Simulation summary

DFT (PBEsol) predicts that TiNb7N8 (P2/m) has a volume of the unit cell (16 atoms) of 165.0 Å³ and a volume per atom of 10.31 Å³. r2SCAN+rVV10 gives Hg2Te (P3121) a volume of the unit cell of 273.0 Å³ and a number of atoms in the cell of 9. DFT (PBEsol) predicts that Al2InAsSb2 (P3m1) has a volume of the unit cell (Z = 1) of 172.4 Å³ and a volume per atom of 28.73 Å³. DFT (r2SCAN) predicts that NbNa3O4 (P1) has a volume of the unit cell of 107.4 Å³ and a number of formula units Z of 1. PET-OMat-S (machine-learned potential) predicts that ZnZr3N (Cmcm) has a volume of the unit cell of 345.1 Å³, a number of formula units Z of 4 and a volume per atom of 17.25 Å³. DFT (r2SCAN) predicts that Pb2KO4 (P2/m) has a volume of the unit cell (7 atoms) of 132.0 Å³ and a volume per atom of 18.85 Å³. HSE12s gives SnSi3 (R-3m) a volume of the unit cell (hexagonal axes) of 561.5 Å³ and a number of formula units Z of 6. r2SCAN-L predicts that Ni3Ge (P63/mmc) has a volume of the unit cell (8 atoms) of 90.05 Å³ and a volume per atom of 11.26 Å³. DFT (r2SCAN) predicts that Al4InAs3Sb2 (Imm2) has a volume of the unit cell of 530.1 Å³, a number of formula units Z of 2 and a volume per atom of 26.50 Å³. r2SCAN+rVV10 gives Bi2GeSe4 (R3m) a volume of the unit cell (hexagonal axes, Z = 3) of 573.3 Å³ and a volume per atom of 27.30 Å³. rVV10 predicts that Hf2TiS4Se2 (P-3m1) has a volume of the unit cell of 204.3 Å³ and a number of atoms in the cell of 9. DFT (r2SCAN) predicts that Ta2Mg3N4 (P2/m) has a volume of the unit cell of 830.2 Å³ and a number of atoms in the cell of 72. DFT (PBEsol) gives Sr2OCl2 (Cmmm) a volume of the unit cell (Z = 2) of 233.5 Å³. r2SCAN+rVV10 gives CuY2SiI2 (P3m1) a volume of the unit cell of 163.1 Å³ and a number of formula units Z of 1. optB86b-vdW predicts that InScS2 (R-3m) has a volume of the unit cell (hexagonal axes, Z = 3) of 267.0 Å³ and a volume per atom of 22.25 Å³. PET-OMAD-S (machine-learned potential) gives WNb2HfSi2 (Fmm2) a volume of the unit cell (Z = 4) of 384.4 Å³. DFT (r2SCAN) predicts that Ta2TiHfGe2 (I4mm) has a volume of the unit cell of 212.1 Å³ and a number of atoms in the cell of 12. MACE-MPA-0 (machine-learned potential) gives Na2CdI4 (Cmmm) a volume of the unit cell (14 atoms) of 539.3 Å³. TPSS gives GaAlSb2 (P-4m2) a volume of the unit cell (4 atoms) of 118.6 Å³. r2SCAN+rVV10 predicts that NaGeSiN3 (Cc) has a volume of the unit cell of 270.5 Å³, a number of atoms in the cell of 24 and a volume per atom of 11.27 Å³. DFT (PBEsol) predicts that PtCu3Ni4Co2 (C2) has a volume of the unit cell of 223.7 Å³ and a number of atoms in the cell of 20. PW91 predicts that delta-VN has a volume of the unit cell of 70.26 Å³ and a number of atoms in the cell of 8. DFT (r2SCAN) gives Sn (Pm-3n) (remark: doubtful) a volume of the unit cell (8 atoms) of 222.8 Å³. DFT (r2SCAN) gives PtCoFe2 (I-4m2) a volume of the unit cell (8 atoms) of 102.0 Å³ and a volume per atom of 12.75 Å³.